formula, space group, case, method, remark, result
Ca3Sn2Sr, "Pmc2_1, orthorhombic", hole carriers, r2SCAN + spin-orbit coupling, "The undoped crystal's own electrons and holes change the coefficient by 10 μV/K or more up to 10¹⁸ per cm³ at 600 K and up to 10¹⁹ at 900 K, and the second set's often at heavier doping and lower temperature too. Those values, of which some even have their sign reversed, hang on the gap, and on giving electrons and holes the same relaxation time. r2SCAN usually makes a gap too narrow. HSE06 gives these bands a gap of 0.57 eV", thermoelectric power (TEP) at 600 K with doping of 1e+18 per cubic centimetre 325 μV K⁻¹; thermoelectric power (TEP) at 600 K with doping of 1e+19 per cubic centimetre 348 μV K⁻¹; thermoelectric power (TEP) at 600 K with doping of 1e+20 per cubic centimetre 169 μV K⁻¹; thermoelectric power (TEP) at 600 K with doping of 1e+21 per cubic centimetre 55 μV K⁻¹
In5La4S13, "Pbam, orthorhombic", -, DFT (r2SCAN), -, average Bader charge of La 1.94 e; average Bader charge of In 1.36 e; average Bader charge of S -1.12 e
"junction between Al0.875Ga0.125As0.3125P0.6875 and GaP, (001) orientation, at the in-plane lattice constant of GaP", -, -, HSE06 + spin-orbit coupling, -, conduction band offset of the second layer with respect to the first layer 0.517 eV; valence band offset of the first layer with respect to the second layer -0.243 eV; theoretical energy gap of the first layer 1.944 eV; theoretical energy gap of the second layer 2.218 eV
Ge6V6Y, "P6/mmm, hexagonal", -, DFT (r2SCAN), -, CIE 1976 lightness 73; colour parameter a* 1; CIE b* 2; CIELAB chroma C* 2
C6H12MnN8O2, "C2/c, monoclinic", -, r2SCAN+rVV10, -, modulus of rigidity (G) 6.9 GPa; Young's modulus (Y) 18.6 GPa; lateral contraction ratio ν 0.34; calculated density 1.72 g/cm3; inverse volume compressibility 18.5 GPa; universal anisotropy index A^U 2.3
"junction between InAs and InAs0.0625P0.6875Sb0.25, (001) orientation, at the in-plane lattice constant of InAs", -, -, HSE06 + spin-orbit coupling, -, conduction band offset of the second layer with respect to the first layer 0.363 eV; valence band offset of the first layer with respect to the second layer -0.042 eV; theoretical energy gap of the first layer 0.300 eV; theoretical energy gap of the second layer 0.622 eV
Li2PRb, "R-3m, rhombohedral", -, MN15-L, -, electron effective mass 0.29 m₀
AsFeTe, "P2_1, monoclinic", -, DFT (r2SCAN), -, theoretical lowest direct energy gap with spin–orbit effects 0.74 eV